Calculated properties

Q: What does HSE06 give for Sn on Bi's site in Bi2W2O9 (Pbcn)?
A: The transition level above valence band (+1/-1) is 2.36 eV and the transition level below conduction band (+1/-1) is 1.20 eV.

Q: What does HSE06 give for F on Te's site in Hg2ZnTe3 (Cc) (site 4a at 0.12 0.43 0.36)?
A: The transition level above valence band (+1/0) is 0.66 eV and the transition level below conduction band (+1/0) is 0.00 eV.

Q: What does r2SCAN with HSE06 band edges give for C on P's site in 2-MnP4 (P-1) (site 2i at 0.4 0.3 0.96)?
A: The transition level above valence band (0/-1) is 0.03 eV and the transition level below conduction band (0/-1) is 1.50 eV.

Q: What does HSE06 give for interstitial Zr in reidite (zirconium silicate) (I4₁/a) (remark: further charges may be stable)?
A: The transition level above valence band (+4/+1) is 4.44 eV, the transition level below conduction band (+4/+1) is 1.54 eV, the transition level above valence band (0/-2) is 5.71 eV and the transition level below conduction band (0/-2) is 0.27 eV.

Task: estimate the HSE06 result for an oxygen divacancy (V(O)–V(O)) in cubic yttria.
Answer: transition level above valence band (+4/+3) 2.49 eV, transition level below conduction band (+4/+3) 3.17 eV, transition level above valence band (+3/+2) 2.72 eV, transition level below conduction band (+3/+2) 2.94 eV, transition level above valence band (+2/+1) 3.66 eV and transition level below conduction band (+2/+1) 2.00 eV

Q: What does HSE06 give for interstitial W in Ag₂W₂O₇ (silver ditungstate) (P1̄) (remark: further charges may be stable)?
A: The transition level above valence band (+6/+5) is 0.76 eV, the transition level below conduction band (+6/+5) is 2.10 eV, the transition level above valence band (+5/+4) is 1.09 eV, the transition level below conduction band (+5/+4) is 1.77 eV, the transition level above valence band (+4/+3) is 1.29 eV and the transition level below conduction band (+4/+3) is 1.57 eV.

Q: What does HSE06 give for the As-vacancy pair (As(N)–V(N)) in wurtzite gallium nitride?
A: The transition level above valence band (+3/+1) is 0.46 eV, the transition level below conduction band (+3/+1) is 2.73 eV, the transition level above valence band (+1/0) is 2.65 eV, the transition level below conduction band (+1/0) is 0.54 eV, the transition level above valence band (0/-1) is 2.78 eV and the transition level below conduction band (0/-1) is 0.41 eV.

Task: estimate the HSE06 result for Se-site F in magnesium cadmium zinc selenide MgCd₂ZnSe₄ (I4̄).
Answer: transition level above valence band (+1/-1) 1.96 eV and transition level below conduction band (+1/-1) 0.26 eV

Q: What does r2SCAN with HSE06 band edges give for a S-on-N antisite defect in Hf2 N2 S1 (Immm)?
A: The transition level above valence band (+1/0) is 2.71 eV, the transition level below conduction band (+1/0) is 0.49 eV, the transition level above valence band (0/-1) is 2.76 eV, the transition level below conduction band (0/-1) is 0.45 eV, the transition level above valence band (-1/-2) is 2.85 eV and the transition level below conduction band (-1/-2) is 0.35 eV.

Q: What does PBE0 give for Al on Zr's site next to Mg on Hf's site in HfZrO4 (Pc) (an ordered alloy) (remark: the host may rearrange around Al_Zr–Mg_Hf(0); the host may rearrange around Al_Zr–Mg_Hf(-1); Al_Zr–Mg_Hf can rearrange into a lower defect)?
A: The transition level above valence band (0/-1) is 1.82 eV.

Q: What does r2SCAN with HSE06 band edges give for a vacancy on the S sublattice in ternary skutterudite Ge₃Ir₂S₃ (R3̄) (site 18f at 0.03 0.19 0.83) (remark: further charges may be stable)?
A: The transition level above valence band (0/-1) is 1.27 eV and the transition level below conduction band (0/-1) is 0.32 eV.

Task: estimate the r2SCAN+rVV10 with HSE06 band edges result for V on Mg's site in Ba2MgBi2 (Cmc21).
Answer: transition level above valence band (+1/0) 0.19 eV, transition level below conduction band (+1/0) 0.77 eV, transition level above valence band (0/-1) 0.94 eV and transition level below conduction band (0/-1) 0.01 eV